DFT results

r²SCAN+rVV10 run on MgGeS3 (C2/m) finished: nearest neighbours (Ge–S) = 2.18 Å, nearest neighbours (Mg–S) = 2.48 Å
r²SCAN+rVV10 run on Ba8RhPd2 (C2/m) finished: nearest neighbours (Ba–Rh) = 2.95 Å, nearest neighbours (Pd–Pd) = 2.95 Å, nearest neighbours (Ba–Pd) = 3.08 Å
DFT-r2SCAN run on YSc₄Si₄ (P2₁2₁2₁) finished: nearest neighbours (Si–Si) = 2.46 Å, nearest neighbours (Sc–Si) = 2.70 Å, nearest neighbours (Y–Si) = 2.90 Å
DFT-r2SCAN run on Pd₉Bi₂Te (P4/mmm) finished: nearest neighbours (Pd–Bi) = 2.87 Å, nearest neighbours (Pd–Pd) = 2.88 Å, nearest neighbours (Pd–Te) = 2.88 Å
DFT-r2SCAN run on MgCu3Si2 (Immm) finished: nearest neighbours (Cu–Si) = 2.31 Å, nearest neighbours (Mg–Cu) = 2.62 Å
r²SCAN+U run on CeFe(PO4)2 (P-3) finished: nearest neighbours (P–O) = 1.53 Å, nearest neighbours (Fe–O) = 1.99 Å, nearest neighbours (Ce–O) = 2.60 Å
DFT-r2SCAN run on SrHgBe2F8 (C2/m) finished: nearest neighbours (Be–F) = 1.55 Å, nearest neighbours (Hg–F) = 2.21 Å, nearest neighbours (Sr–F) = 2.46 Å
DFT-r2SCAN run on silver copper sulfide (AgCuS) (Pnma) finished: nearest neighbours (Cu–S) = 2.24 Å, nearest neighbours (Ag–S) = 2.49 Å
DFT-r2SCAN run on Sc₄TaRh₅ (P4/mmm) finished: nearest neighbours (Ta–Rh) = 2.72 Å, nearest neighbours (Sc–Rh) = 2.76 Å
DFT-r2SCAN run on ordered Sc₂Sn₀.₅Si₀.₅C (P6̄m2) finished: nearest neighbours (Sc–C) = 2.26 Å, nearest neighbours (Sc–Si) = 2.90 Å, nearest neighbours (Sc–Sn) = 3.19 Å
DFT-r2SCAN run on Y₂PdAl (Fm3̄m) finished: nearest neighbours (Y–Al) = 3.10 Å, nearest neighbours (Y–Pd) = 3.10 Å
r²SCAN+rVV10 run on K₂SbCl₅ (P2₁/c) finished: nearest neighbours (Sb–Cl) = 2.41 Å, nearest neighbours (K–Cl) = 3.11 Å
r²SCAN+U+rVV10 run on NaTl₂TiCl₆ (P1̄) finished: nearest neighbours (Ti–Cl) = 2.41 Å, nearest neighbours (Na–Cl) = 2.67 Å, nearest neighbours (Tl–Cl) = 3.23 Å
DFT-r2SCAN run on Cr₅S₈ (C2/m) finished: nearest neighbours (Cr–S) = 2.33 Å
DFT-r2SCAN run on YMg₃Pt₂ (C2/m) finished: nearest neighbours (Mg–Pt) = 2.64 Å, nearest neighbours (Y–Pt) = 2.91 Å
DFT-r2SCAN run on CaAg₃O(PO₄)₃ (P2₁/m) finished: nearest neighbours (P–O) = 1.49 Å, nearest neighbours (Ag–O) = 1.99 Å, nearest neighbours (Ca–O) = 2.25 Å